Calculated properties

Calculations on NaHgAlCl4 (P2_1/m) with hybrid DFT (HSE06) yield a computed band gap of 4.1 eV. Calculations on Ti4P3 (3 1 0) (I-43d) (outermost layer Ti, subsurface TiP2) with DFT (r2SCAN) yield a vacuum work function of 3.9 eV. Calculations on P21/c La2SiO5(010) on Pnma BiF3(100) with r2SCAN+rVV10 yield a work of separation of 0.96 J m-2, a shortest interatomic distance across the interface of 2.12 Å and an interfacial dipole shift of -1.25 eV. With r2SCAN+U, we obtain for CrMoO3 (R-3) (at 300 K) a frequency below which phonons contribute 50% of κ_L in 100 nm grains of 115 1/cm and a frequency below which phonons contribute 90% of κ_L in 100 nm grains of 247 1/cm. Calculations on Ni3GaSi2 (P6/mmm) with DFT (r2SCAN) yield an electron-phonon resistivity at 300 K of 12 micro-ohm cm. With DFT (r2SCAN), we obtain for NbIr2Cu (I4/mmm) a N(E_F) including spin-orbit coupling of 0.54 per eV per atom and a cohesive energy with SOC of 6.18 eV/atom. With r2SCAN+rVV10, we obtain for CsBiHgTe3 (Cmcm) a computed direct gap E_g,dir with spin-orbit coupling included of 0.34 eV. With OFR2, we obtain for IrNiCu3Al5 (Cm) a computed band gap of 0.0 eV. Calculations on Mg2MnSc3S8 (C2/m) with DFT (r2SCAN) yield a Pugh's ductility index (B/G) of 2.72, a speed of longitudinal sound waves of 6.29 km/s, a transverse speed of sound of 3.12 km/s, a mean acoustic wave velocity of 3.51 km/s, a Θ_D of 377 K and a minimum lattice thermal conductivity κ_min of 0.91 W m⁻¹ K⁻¹. Calculations on Y2Ni2Si3 (Cmcm) with DFT (r2SCAN) yield an unscreened Drude plasma frequency ħω_p of 2.35 eV, a minimum Drude plasma frequency over polarization directions of 1.92 eV, an energy of the lowest plasmon mode of 16.59 eV, a total solar absorptance of an opaque surface of 49 %, a visible light transmittance of a 10 nm film of 24 % and an energy width ΔE of the hyperbolic window of 0.00 eV. With DFT (r2SCAN), we obtain for ZrCuGa (P6_3/mmc) a ΔE_f of -0.4 eV/atom. Calculations on FeRuS2 (P-4m2) with r2SCAN+SOC yield a μ_orb of Fe (spins ∥ c) of 0.005 Bohr magnetons and an orbital magnetic moment of iron with spins along the a axis of 0.043 Bohr magnetons. Calculations on BaLu2O4 (Fd-3m) with DFT (r2SCAN) yield a formation energy relative to the convex hull of 45 meV per atom, a cohesive energy per atom of 6.68 eV/atom and a density of 7.81 g/cm^3. Calculations on Li incorporated on the Cd sublattice (Li_Cd) in AgCd2GaSe4 (I-42m) (at the defect's most favorable μ limit) with r2SCAN+rVV10 with HSE06 band edges yield a formation energy for E_F in the middle of the band gap of 0.31 eV. Calculations on BaSr2CaAu (P4/mmm) with DFT (r2SCAN) yield a shear modulus of 10.7 GPa, a modulus of elasticity of 27.4 GPa, a lateral contraction ratio ν of 0.27, a density of 3.96 g/cm^3, a bulk modulus of 20.1 GPa and an A_U of 0.10. With r2SCAN+SOC, we obtain for C2H20CdN6O12S2 (P-1) a spin splitting of the valence band of 0.00 meV, a linear-in-k valence-band spin-splitting parameter of 0.00 eV Å, a conduction-band spin splitting Δ_c of 0.00 meV and a spin-splitting parameter α of the conduction band of 0.00 eV Å. Calculations on La2GaAl2 (C2/m) with DFT (r2SCAN) yield a C44 of 52.7 GPa, a C55 of 25.4 GPa, a C66 of 37.1 GPa, a C15 of -17.4 GPa, a C25 of -1.4 GPa and a C35 of -22.2 GPa. With HSE06+SOC, we obtain for electron transport in cubic dicalcium stannide (Fm-3m) a Seebeck coefficient at room temperature and a carrier concentration of 1e+18 cm⁻³ of -464 μV/K, a Seebeck coefficient at room temperature and a carrier concentration of 1e+19 cm⁻³ of -270 μV/K, a Seebeck coefficient at room temperature and a carrier concentration of 1e+20 cm⁻³ of -106 μV/K and a Seebeck coefficient at room temperature and a carrier concentration of 1e+21 cm⁻³ of -30 μV/K. Calculations on CdZn4Se4Te (Imm2) with DFT (PBEsol) (remark: doubtful) yield a static ε_r of 11. Calculations on Mg4CuAg3Sb4 (1 1 0) (I-4c2) with r2SCAN+rVV10 yield a surface formation energy of 0.7 J m-2. Calculations on CuHg2GaTe4 (I-42m) with PET-OMat-S (machine-learned potential) yield a c44 of 24.38 GPa, a Voigt-Reuss-Hill Poisson ratio ν_VRH of 0.312, a longitudinal wave velocity of the polycrystalline aggregate of 3.027 km/s, a polycrystalline transverse sound velocity of 1.583 km/s and a Debye temperature from elastic constants of 165.5 K. Calculations on F incorporated on the O sublattice (F_O) in alpha-La2W2O9 (Wyckoff site 2i, x = 0.23, y = 0.82, z = 0.09) with r2SCAN with HSE06 band edges (remark: further charges may be stable) yield an unpaired electron number in the q = +1 state of 0.00 and an unpaired electron number in the q = 0 state of 1. Calculations on N on O's site in BaTiO3 (Amm2) (site 4e at 0.5 0.24 0.27, in the growth that favours it most) with r2SCAN with HSE06 band edges (remark: By its imaginary polar vibration the perfect crystal would distort at 0 K, and these numbers are for the undistorted form) yield a defect formation energy of the 0 charge state for E_F at the valence band edge of 2.09 eV and a defect formation energy of the -1 charge state for E_F at the valence band edge of 3.69 eV. Calculations on Fe2In2O7 (Fd-3m) with r2SCAN+U yield a vibrational free energy at 50 K of 57 meV per atom, a vibrational free energy at 100 K of 55 meV per atom, a vibrational free energy at 200 K of 44 meV per atom, a vibrational free energy at 298 K of 25 meV per atom, a vibrational free energy at 600 K of -72 meV per atom and a vibrational free energy at 1000 K of -257 meV per atom. Calculations on CaNiRhGe2 (I-4m2) with DFT (r2SCAN) yield a plasma frequency ω_p of 4.30 eV, an rms electron group velocity at E_F of 4.72 ×10⁵ m/s, a ρ_0λ product of 13.6 ×10⁻¹⁶ Ω m², a minimum unscreened plasma frequency of 4.19 eV, a largest intraband plasma frequency of 4.51 eV and a ρλ product along the best axis of 13.3 ×10⁻¹⁶ Ω m². With hybrid DFT (HSE06), we obtain for HfTa2N (P4/nmm) a mean atomic volume of 15 Å^3/atom. With r2SCAN+rVV10, we obtain for C10H7Br3N2O (P-1) a Pugh's ductility index (B/G) of 2.22, a speed of longitudinal sound waves of 2.97 km/s, a transverse speed of sound of 1.58 km/s, a mean acoustic wave velocity of 1.76 km/s, a Θ_D of 227 K and a minimum lattice thermal conductivity κ_min of 0.64 W m⁻¹ K⁻¹. Calculations on the H interstitial (H_i) in CaAg2O4 (I4_1/a) with hybrid DFT (HSE06) (remark: further charges may be stable) yield an E(0/1+) - E_VBM of 1.82 eV and an E_CBM - E(0/1+) of 0.66 eV. With DFT (r2SCAN), we obtain for K5WO6 (C2/m) an O-site μ_spin magnitude (incl. SOC) of 0.16 Bohr magnetons and a total spin magnetic moment with spin-orbit coupling of 1.00 μB per formula unit. Calculations on holes in GaNbO4 (Pnc2) with r2SCAN+SOC yield a Seebeck coefficient at 600 K and a carrier concentration of 1e+18 cm⁻³ of 750 μV/K, a Seebeck coefficient at 600 K and a carrier concentration of 1e+19 cm⁻³ of 551 μV/K, a Seebeck coefficient at 600 K and a carrier concentration of 1e+20 cm⁻³ of 353 μV/K and a Seebeck coefficient at 600 K and a carrier concentration of 1e+21 cm⁻³ of 158 μV/K. With DFT (r2SCAN), we obtain for a neutral Cu monovacancy (V_Cu) in chalcopyrite CuBSe2 (Cu-rich growth conditions) a formation energy before geometry optimization of 0.14 eV. With HSE06 with spin-orbit coupling where it matters, averaged at 300 K, we obtain for SrPbSe2 (R-3m) an avg. m_h* at the HSE06 level of 0.36 m_0.